Computed values

When ordered Cd0.5Hg0.5Te in #156 is calculated with PET-OMAD-S (machine-learned potential), the elastic stiffness c44 is 9.98 GPa, the Poisson's ratio (Voigt–Reuss–Hill average) is 0.365, the polycrystalline P-wave velocity is 2.837 km/s, the transverse sound velocity vt of the polycrystalline aggregate is 1.306 km/s and the Debye temperature from elastic constants is 134.7 K.

When LaAgOSe in #129 is calculated with r2SCAN meta-GGA, the E_f is -2.2 eV/atom.

In the lab, Na3BN2 (monoclinic, P21/c) shows a density of 2.15 g/cm³ (X-ray density from lattice parameters). We ran r2SCAN meta-GGA on Na3BN2 in #71 and found that its mass density is 2.21 g/cc, its E_compound − E_competing phases is 100 meV/atom and its atomisation energy per atom is 3.71 eV/atom.

When SrPd3O4 in #223 is calculated with DFT (PBE), the magnetic moment is 0.0 μB per atom.

We ran r2SCAN meta-GGA on Ru2RhAg in #156 and found that its mean ρ0 × λ over crystal directions is 6.011 10⁻¹⁶ Ω m², its ρλ figure of merit for basal-plane transport is 4.831 10⁻¹⁶ Ω m², its ρ × λ parallel to the c axis is 11.76 10⁻¹⁶ Ω m², its Poisson's ratio (Voigt–Reuss–Hill average) is 0.312, its polycrystalline P-wave velocity is 5.462 km/s and its transverse sound velocity vt of the polycrystalline aggregate is 2.856 km/s.

When KSb5S8 in #7 is calculated with r²SCAN+rVV10, the mass density is 4.15 g/cc, the E_compound − E_competing phases is -6 meV/atom and the atomisation energy per atom is 3.31 eV/atom.

We ran r2SCAN meta-GGA on CdCr2Te4 in #227 and found that its mass density is 6.07 g/cc, its E_compound − E_competing phases is -2 meV/atom and its atomisation energy per atom is 2.94 eV/atom.

When CuAu-type LiBi (compare: mixture) is calculated with BEEF-vdW against the same mixture, the BEEF-vdW energy relative to the mixture of competing phases is 7 meV/atom.

We ran DFT (PBEsol) on BaHgO2 in #166 and found that its elastic stiffness c33 is 141.2 GPa, its elastic stiffness c44 is 4.80 GPa, its Poisson's ratio (Voigt–Reuss–Hill average) is 0.398, its polycrystalline P-wave velocity is 3.211 km/s, its transverse sound velocity vt of the polycrystalline aggregate is 1.323 km/s and its Debye temperature from elastic constants is 156.0 K.

We ran r2SCAN meta-GGA on Ti2NiN in #63 and found that its volume is 12 Å³ per atom.

When V2CN in #156 (at the lattice parameters of Nb2CN) is calculated with r2SCAN meta-GGA (remark: doubtful), the Drude ħω_p (rms average over x, y and z) is 1.965 eV, the free-carrier plasma energy in the ab plane is 2.161 eV, the unscreened plasma frequency along c is 1.498 eV, the mean ρ0 × λ over crystal directions is 26.44 10⁻¹⁶ Ω m², the ρλ figure of merit for basal-plane transport is 24.04 10⁻¹⁶ Ω m² and the ρ × λ parallel to the c axis is 33.05 10⁻¹⁶ Ω m².

When Sr4Hf3O10 in #139 is calculated with r2SCAN meta-GGA, the mass density is 7.05 g/cc, the E_compound − E_competing phases is 30 meV/atom and the atomisation energy per atom is 6.76 eV/atom.

When YFe4Al8 in #139 (double counting: fixed, kelvin: 600) is calculated with PBEsol+DMFT at 600 K with a fixed double counting, the percentage of magnetic-ion-derived states at the poorer edge of the DMFT gap Eg, reported as 0 if Eg is zero or set by a wide band is 0.0 %.

When TiRhAl2 in #123 is calculated with MACE-MPA-0 (machine-learned potential), the lowest zone-centre optic mode frequency (negative when imaginary) is 85.23 cm-1.

When Cs2LiLuF6 in #225 is calculated with r2SCAN meta-GGA, the mass density is 5.56 g/cc and the atomisation energy per atom is 4.83 eV/atom.

When ordered Cd0.5Zn0.5O in #115 is calculated with PET-OMAD-S (machine-learned potential) (remark: without LO-TO splitting), the highest-frequency Γ mode without LO–TO splitting is 491 cm-1.